DFT results

formula	symmetry	method	remark	result
Rb2OSeCl4	Cmcm	G0W0 with the Bethe-Salpeter equation (from r2SCAN)	estimated for the indirect exciton, with the direct one at 4.01 eV	theoretical Eg^opt (G0W0+BSE) 3.84 eV
Cs3Er2Sb3	Cmcm	G0W0 with the Bethe-Salpeter equation (from r2SCAN)	4f levels left out	theoretical Eg^opt (G0W0+BSE) 1.30 eV; lowest zero-momentum exciton energy EX (G0W0/BSE) 1.35 eV; theoretical exciton binding energy Eb accounted for in the optical band gap 0.21 eV